[hybrid DFT (HSE06)] fluorite calcium fluoride, Y_Ca–Fᵢ pair: net spin magnetic moment ms at defect charge +1 = 1 μB, net spin magnetic moment ms at defect charge 0 = 0 μB
[r²SCAN+U] W₂BaO₆ (C2/m, No. 12): mean Bader effective charge QB of Ba = 1.71 e, mean Bader effective charge QB of W = 2.84 e, mean Bader effective charge QB of O = -1.23 e
[DFT (r2SCAN)] RuLa₂Ba (Pmmn, No. 59): Vzz(Ba) = 2.94 ×10²¹ V/m², EFG asymmetry parameter η at the Ba site = 0.74, absolute value of eQV_zz/h at the barium nucleus = 16.8 MHz, highest Ba NQR frequency = 9.11 MHz, Vzz(Ru) = 7.51 ×10²¹ V/m², EFG asymmetry parameter η at the Ru site = 0.48
[HSE06, on the structure from r²SCAN+rVV10, of the electrons alone, at long wavelengths] SnIn₃Pt₄Ti₄Li₃ (R3m, No. 160): birefringence Δn calculated with HSE06 = 0.002, index of refraction calculated with HSE06 = 4.271